Computed values

Within PBE, BaPbHf2O6 in I-42m is found to have a unit cell volume (Z = 2) of 290.0 Å³.